Task: estimate the revTPSS result for D022 VNi3 (I4/mmm).
Answer: net moment per formula unit 0.00 μB

Q: What does r2SCAN give for lead(IV) fluoride (P6_222, no. 180)?
A: The net magnetic moment is 0.00 μB/formula unit.

Q: What does r2SCAN+U give for RbCe2Br7 (Cmmm, no. 65)?
A: The total magnetization per formula unit is 0.00 μ_B.

Q: What does r2SCAN+U give for BaYFe2O5 (Pmma, no. 51)?
A: The net moment is 0.00 μB/formula unit.

Q: What does r2SCAN give for Be2H2O (I-4m2, no. 119)?
A: The net magnetic moment is 0.00 μB per formula unit.

Q: What does r2SCAN+rVV10 give for Cs2AuScI6 (P4/mmm, no. 123)?
A: The net magnetic moment is 0.00 μB/formula unit.

Task: estimate the r2SCAN+rVV10 result for Cu3SF (P2_13, no. 198).
Answer: total magnetic moment 0.00 μB per formula unit

Task: estimate the BEEF-vdW result for Pt5CoAl4 (P4/mmm, no. 123) (remark: doubtful: it relaxed to a cell whose proportions differ from the given one's by over 8%; another spin order may be lower).
Answer: magnetic moment 1.98 μB/formula unit

Task: estimate the PBE result for LiCaBi (F-43m).
Answer: magnetic moment 0.00 μB per formula unit

Task: estimate the r2SCAN result for Ti28Au12Si2C21 (P1, no. 1).
Answer: magnetic moment per formula unit 0.00 μB

Q: What does LDA give for AgMnS2 (P6_3/mmc, no. 194) (remark: other calculations of this phase find no net moment)?
A: The net magnetic moment is 2.05 μB per formula unit.

Task: estimate the r2SCAN result for ScTiVMoC4 (P3m1, no. 156).
Answer: net moment 0.00 μB/formula unit

Q: What does HSE06 give for Rb2GeSe3 (C2/m)?
A: The total magnetic moment per formula unit is 0.00 μB.

Q: What does PBEsol give for TaGe2 (P6222)?
A: The net magnetic moment is 0.00 μB per formula unit.

Task: estimate the r2SCAN result for L10 NiPd (P4/mmm, no. 123).
Answer: net magnetic moment 1.23 μB per formula unit

Q: What does r2SCAN give for Co6RhPt (P-6m2, no. 187)?
A: The total magnetic moment per formula unit is 12.50 μB.

Q: What does r2SCANh give for Cu4ZrTe4 (I-42m, no. 121)?
A: The total magnetic moment is 0.00 μB/formula unit.

Q: What does HSE06 give for Ni8Sb (I4/mmm, no. 139)?
A: The magnetic moment is 5.00 μB/formula unit.

Q: What does r2SCAN give for HfNi4Ga3 (P4/mmm, no. 123)?
A: The total magnetic moment is 0.00 μB per formula unit.

Q: What does r2SCAN give for Ba2Ga3Sn (P3m1, no. 156)?
A: The net moment is 0.00 μB/formula unit.

Q: What does r2SCAN0 give for SrAl2O4 (P21)?
A: The total spin moment per formula unit is 0.00 μB.

Task: estimate the r2SCAN+D3 result for TiAu2 (I4/mmm) (remark: in its own antiferromagnetic order).
Answer: net magnetic moment 0.00 μB per formula unit

Q: What does r2SCAN+U give for CrNb2O6 (C2/m)?
A: The total magnetic moment is 0.00 μB/formula unit.

Task: estimate the r2SCAN result for AuTlMn3O8 (Cm, no. 8) (remark: another spin order may be lower).
Answer: magnetic moment per formula unit 8.88 μB

Q: What does r2SCANh give for L21 Ru2VSi (remark: in its own antiferromagnetic order)?
A: The magnetic moment is 0.00 μB/formula unit.

Task: estimate the r2SCAN result for Fe3NiAl4 (P2/m, no. 10).
Answer: net magnetic moment 0.00 μB per formula unit

Task: estimate the r2SCAN result for Nb2Mo2O11 (C2, no. 5).
Answer: total magnetic moment 0.00 μB per formula unit

Q: What does r2SCANh give for CsRb2Cr3Se6 (Cm, no. 8) (remark: another spin order may be lower)?
A: The net magnetic moment is 9.0 μB/formula unit.

Task: estimate the r2SCAN+rVV10 result for Y2CI2 (R-3m).
Answer: total spin moment 0.00 μB per formula unit

Task: estimate the r2SCAN+rVV10 result for YAsO3 (C2/c, no. 15).
Answer: magnetic moment 0.00 μB per formula unit

Task: estimate the PBE result for Sr2TiRuO6 (P4/mmm, no. 123) (remark: doubtful; other calculations of this phase find no net moment).
Answer: total spin moment 0.71 μB/formula unit

Q: What does HSEsol give for CaNbO4 (P2_1/c, no. 14)?
A: The total spin moment is 0.00 μB/formula unit.